DFT-r2SCAN run on VCuPd2 in I-4m2 (remark: without LO-TO splitting) finished: ω_max(Γ) = 233 cm⁻¹
DFT-r2SCAN run on SrPtZn₂Al in No. 44 finished: size of the Al NMR quadrupolar coupling CQ = 6.38 MHz, highest nuclear quadrupole resonance frequency of aluminum = 1.91 MHz
DFT-r2SCAN run on Sr₄FeIrO₈ (010) in No. 65 finished: surface energy σ = 0.8 J m⁻²
r²SCAN+rVV10 with HSE06 band edges run on Mg3ZnTe4 in P-43m, Zn vacancy, in the growth that favours it most finished: energy of formation for net charge +2 with the electron chemical potential at the VBM = 1.47 eV, energy of formation for net charge -1 with the electron chemical potential at the VBM = 2.78 eV, energy of formation for net charge -2 with the electron chemical potential at the VBM = 4.11 eV
DFT-r2SCAN run on Ni₄CuZn₇ in No. 2 finished: N_3d(EF) of Ni in states/(eV·Ni atom) = 0.62, N_3d(EF) of Cu in states/(eV·Cu atom) = 0.053, N_3d(EF) of Zn in states/(eV·Zn atom) = 0.010
DFT-r2SCAN run on HgPd₄F₁₂ in No. 139 finished: density of electronic states at εF = 0.093 per eV per atom
DFT-r2SCAN run on Pb₆CdTeO₁₀ in No. 20 finished: avg. Bader charge (Pb) = 1.30 e, avg. Bader charge (Cd) = 1.29 e, avg. Bader charge (Te) = 3.34 e, avg. Bader charge (O) = -1.24 e
DFT-r2SCAN run on ordered Cd₀.₂Zn₀.₈Se₀.₈S₀.₂ in No. 44 finished: modulus of elasticity in shear = 27.0 GPa, Young's modulus (Y) = 71.0 GPa, Poisson's ratio = 0.32, mass density = 5.17 g/cm3, bulk modulus = 64.3 GPa, Ranganathan–Ostoja-Starzewski anisotropy index = 0.86
DFT-r2SCAN run on Nb₃CuAl₃Si₂ in No. 189 finished: modulus of elasticity in shear = 84.1 GPa, Young's modulus (Y) = 217 GPa, Poisson's ratio = 0.29, mass density = 5.97 g/cm3, bulk modulus = 173 GPa, Ranganathan–Ostoja-Starzewski anisotropy index = 0.24
MS1 run on AgPt₃Au₄Al₈ in No. 1 (remark: doubtful: it includes the strain energy of another functional's geometry) finished: energy of mixing ΔE_mix (reference states: AgAuAl₂ and PtAuAl₂, both in space group P1̄) = -7.922 meV/atom
r²SCAN+U+rVV10 run on CrF₃·3H₂O in No. 160 finished: chromium electric field gradient (Vzz) = -0.40 ×10²¹ V/m², η of the EFG at Cr = 0.00, size of the Cr NMR quadrupolar coupling CQ = 1.45 MHz, highest nuclear quadrupole resonance frequency of chromium = 0.724 MHz, oxygen electric field gradient (Vzz) = -14.1 ×10²¹ V/m², η of the EFG at O = 0.54
r²SCAN + spin-orbit coupling run on pyrite-type NiP₂, hole transport (remark: The undoped crystal's own electrons and holes change the coefficient by 10 μV/K or more up to 10²⁰ per cm³ at 300 K, up to 10²⁰ at 600 K and up to 10²¹ at 900 K, and the second set's often at heavier doping and lower temperature too. Those values hang on the overlap, and on giving electrons and holes the same relaxation time. r2SCAN can close a real gap. HSE06 gives these bands no gap) finished: S (600 K, doping 1e+18 cm⁻³) = 100 μV K⁻¹, S (600 K, doping 1e+19 cm⁻³) = 102 μV K⁻¹, S (600 K, doping 1e+20 cm⁻³) = 117 μV K⁻¹, S (600 K, doping 1e+21 cm⁻³) = 100 μV K⁻¹
r²SCAN+rVV10 run on BaCuSbSe₃ in No. 11 finished: calculated minimum direct band gap with spin-orbit coupling = 0.70 eV
DFT-PBEsol run on K₂UO₄ in No. 65 finished: shear sound speed (polycrystalline) = 2.331 km s⁻¹, Debye temperature derived from elastic moduli = 279.4 K
DFT-r2SCAN run on Mg₃RhPd₂Ga₃ in No. 189 finished: heat of formation = -0.6 eV/atom
the RPA on formation and cohesion (on r²SCAN's orbitals) run on SrMgF4 in C2/c finished: cohesive energy in the random-phase approximation = 4.94 eV/atom, random-phase-approximation (RPA) formation energy = -3.97 eV/atom
DFT-r2SCAN run on Nd2ZrVO6 in P21/c, (010) surface finished: surface energy σ = 1.4 J m⁻²
DFT-r2SCAN run on MgAg₇Ga₂Sn₂ in No. 65 finished: absorption cross section per unit volume of a small sphere in water from 400 to 700 nm = 13 μm²/μm³, absorption cross section per unit volume of a small sphere in water from 700 to 1350 nm = 2.8 μm²/μm³
r²SCAN+U+rVV10 shifted to the HSE06 gap run on KYVBr6 in P-31c finished: photon energy at which the direct absorption coefficient reaches 1 μm⁻¹ = 4.16 eV, calculated absorption onset energy minus bandgap = 0.12 eV, photon energy at which the direct absorption coefficient reaches 10 μm⁻¹ = 5.91 eV, absorption coefficient at 589 nm from direct transitions = 0.00 per μm, ideal solar conversion efficiency of a 0.5 micron thick PV cell without phonon-assisted absorption = 0.0 %
DFT-r2SCAN run on MnCo in No. 221, +1.2% biaxial strain in the (110) plane finished: mass density = 8.115 g/cm3, average nearest-neighbour interatomic distance = 2.458 Å, shortest Co–neighbor distance in the first coordination shell = 2.458 Å, first-shell Co bond distance (max.) = 2.490 Å, ε⊥ (normal to the (110) plane) = -0.786 %
DFT-r2SCAN run on CuCrTeO₆ in No. 102 finished: shortest Te–O distance = 1.93 Å, shortest Cr–O distance = 1.94 Å, shortest Cu–O distance = 1.98 Å
DFT-r2SCAN run on SrMg₃(P₂O₇)₂ in No. 14 finished: root mean square displacement (RMSD) of P along the crystallographic a axis at 298 K = 0.065 Å, RMS atomic displacement (P, b axis, 298 K) = 0.068 Å, √⟨u_c²⟩ of P at 298 K = 0.061 Å, root mean square displacement (RMSD) of O along the crystallographic a axis at 298 K = 0.085 Å, RMS atomic displacement (O, b axis, 298 K) = 0.086 Å, √⟨u_c²⟩ of O at 298 K = 0.084 Å
DFT-r2SCAN run on PdCuZnGa in No. 216 finished: CIE 1976 lightness = 77, CIE 1976 a* coordinate = 36, b* (CIELAB color) = 12, chroma in the CIE L*a*b* colour space = 38
r²SCAN+rVV10 shifted to the HSE06 gap run on C₁₄H₁₀F₂N₂ in No. 14 finished: long-wavelength index of refraction = 1.95, high-frequency dielectric constant = 3.81, n at 589 nm = 2.12, birefringence Δn at long wavelengths = 0.753, birefringence at 589 nm = 1.014, reciprocal dispersive power = 5.8
DFT-HSE06 run on KLiTeCl₆ in No. 149 finished: calculated lowest direct bandgap = 3.80 eV, calculated Eg (with SOC) = 3.42 eV, calculated minimum direct band gap with spin-orbit coupling = 3.42 eV
DFT-r2SCAN run on Ba₂Au₇Sn in No. 115 finished: ρ × λ (worst axis) = 29.4 ×10⁻¹⁶ Ω m²
DFT-r2SCAN run on ordered Ti₂Ga₀.₅Al₀.₅O in No. 187 finished: gallium electric field gradient (Vzz) = -13.3 ×10²¹ V/m², η of the EFG at Ga = 0.00, size of the Ga NMR quadrupolar coupling CQ = 55.2 MHz, highest nuclear quadrupole resonance frequency of gallium = 27.6 MHz, aluminum electric field gradient (Vzz) = -3.69 ×10²¹ V/m², η of the EFG at Al = 0.00
SevenNet-l3i5 (machine-learned potential) run on ordered GeS₀.₂Te₀.₈ in No. 12 finished: B0 = 48 GPa
DFT-r2SCAN run on Ca2Pd4Sn3Bi in P-4m2 finished: absorptive part of the interband relative permittivity at 0.5 eV = 79, absorptive part of the interband relative permittivity at 0.75 eV = 55, absorptive part of the interband relative permittivity at 1 eV = 40, absorptive part of the interband relative permittivity at 1.25 eV = 23, absorptive part of the interband relative permittivity at 1.5 eV = 14, absorptive part of the interband relative permittivity at 2 eV = 8.2
r²SCAN+rVV10 run on ordered Cs₀.₅K₁.₅InCl₃ in No. 12 finished: formation energy relative to the convex hull = 78 meV/atom, atomisation energy per atom = 3.21 eV/atom, mass density = 2.93 g/cm3
r²SCAN+rVV10 run on Li2Sn(OH)6·2H2O in P21/c finished: root mean square displacement (RMSD) of O along the crystallographic a axis at 298 K = 0.108 Å, RMS atomic displacement (O, b axis, 298 K) = 0.113 Å, √⟨u_c²⟩ of O at 298 K = 0.112 Å, root mean square displacement (RMSD) of H along the crystallographic a axis at 298 K = 0.158 Å, RMS atomic displacement (H, b axis, 298 K) = 0.151 Å, √⟨u_c²⟩ of H at 298 K = 0.160 Å
r²SCAN+rVV10 run on C₂₆H₁₆N₄O₄ in No. 2 finished: elastic stiffness constant C24 = 2.9 GPa, elastic stiffness constant C25 = -0.5 GPa, elastic stiffness constant C26 = -3.3 GPa, elastic stiffness constant C34 = 2.8 GPa, elastic stiffness constant C35 = 0.3 GPa, elastic stiffness constant C36 = 4.1 GPa